First-principles data

r2SCAN+rVV10 gives the (001) surface of In2AlSb3 in I-4m2 (ending in half a plane of In over Sb and Al, from the bulk band edges) an E_vac − E_VBM of 4.53 eV.
r2SCAN+rVV10 predicts that an atomically thin sheet of monoclinic Sn₂Ge₂S₃Se₅ in Pm, No. 6 (1 layer) (remark: doubtful) has an E_vac − E_VBM of 6.38 eV.
HSE06 gives monoclinic LaZnB₅O₁₀(001) surface in P2₁/c, No. 14 (terminated by BO (out of BO₂) over O (out of BO₂) and B, from the bulk band edges) an E_vac − E_VBM of 8.35 eV.
r²SCAN gives monoclinic RbH₂PO₃(100) surface in P2₁/c, No. 14 (terminated by H over P, O, RbO and O, from the bulk band edges) an E_vac − E_VBM of 7.05 eV.
HSE06 predicts that orthorhombic Ba₃NbP₃O(010) surface in Pnma, No. 62 (terminated by Ba over P, from the bulk band edges) has an E_vac − E_VBM of 3.45 eV.
HSE06 gives hexagonal WMoSe₄(0001) surface in P6̄m2, No. 187 (terminated by Se over W, from the bulk band edges) an E_vac − E_VBM of 5.25 eV.
rev-vdW-DF2 gives an atomically thin sheet of Ag₂BrI (two layers, parallel, I over a hollow) (remark: doubtful) an E_vac − E_VBM of 6.25 eV.
r2SCAN+D3(BJ) gives a sheet of SiSe2 in P-4m2 (2 layers) an E_vac − E_VBM of 5.08 eV.
HSE06 gives perovskite CuSeO₃(001) surface in Pnma, No. 62 (terminated by O over 2 O, from the bulk band edges) an E_vac − E_VBM of 6.98 eV.
HSE06 predicts that tetragonal Ba₃Tb₂O₅Cl₂(001) surface in I4/mmm, No. 139 (terminated by Cl over Ba, from the bulk band edges) (remark: 4f levels left out) has an E_vac − E_VBM of 6.46 eV.
HSE06 gives the (210) surface of In3GaP4 in P-43m (ending in half a plane of InGa over P, from the bulk band edges) an E_vac − E_VBM of 5.38 eV.
HSE06 gives tetragonal Tl₆SCl₄(100) surface in P4/mnc, No. 128 (terminated by a half layer of Tl₂S over Tl, from the bulk band edges) an E_vac − E_VBM of 4.92 eV.
HSE06 predicts that gamma-SeO₂(010) surface in Pmc2₁, No. 26 (terminated by a half layer of O over Se (out of SeO), O (out of SeO), O, a half layer of O and Se, from the bulk band edges) has an E_vac − E_VBM of 8.84 eV.
GAM gives orthorhombic K₃Na₂I₅(010) surface in Immm, No. 71 (3.4 Å film) an E_vac − E_VBM of 5.52 eV.
r²SCAN predicts that monoclinic CaMoO₄(001) surface in C2/m, No. 12 (terminated by 2 O over Ca, from the bulk band edges) has an E_vac − E_VBM of 7.44 eV.
HSE06 predicts that tetragonal K₂CuCl₄·2H₂O(101) surface in P4₂/mnm, No. 136 (terminated by H over Cl, from the bulk band edges) has an E_vac − E_VBM of 6.61 eV.
HSE06 predicts that the (10-10) surface of CsSb(PO4)2 in P-3 (ending in O (out of PO2) over PO (out of PO2) and O, from the bulk band edges) has an E_vac − E_VBM of 9.27 eV.
r2SCAN+rVV10 predicts that orthorhombic PbSn₃Te₄(110) surface in Cmmm, No. 65 (terminated by a half layer of PbSn over 2 Te, from the bulk band edges) has an E_vac − E_VBM of 3.56 eV.
HSE06 gives the (100) surface of Mg2NiTa2O8 in C2/c (ending in Mg over O, from the bulk band edges) an E_vac − E_VBM of 6.55 eV.
HSE06 predicts that tetragonal Pb₂ZrTiO₆(110) surface in I4mm, No. 107 (terminated by ZrTiO₄ over Pb₂O₂, from the bulk band edges) has an E_vac − E_VBM of 5.58 eV.
r²SCAN predicts that the (001) surface of Zr2Ni2InSb in I-42d (ending in half a plane of Ni over Zr2InSb, from the bulk band edges) has an E_vac − E_VBM of 4.41 eV.
HSE06 predicts that orthorhombic Pr₆N₃S₄Br(103) surface in Pnma, No. 62 (terminated by Br (out of SBr) over PrS, PrBr, S, S (out of SBr) and S, from the bulk band edges) (remark: 4f levels left out) has an E_vac − E_VBM of 5.48 eV.
HSE06 predicts that tetragonal Cu₃PSe₄(110) surface in I4̄2m, No. 121 (terminated by CuPSe₂ over Se, from the bulk band edges) has an E_vac − E_VBM of 6.07 eV.
r2SCAN+rVV10 gives cubic Cs₂Pb₂O₃(100) surface in I2₁3, No. 199 an E_vac − E_VBM of 2.32 eV.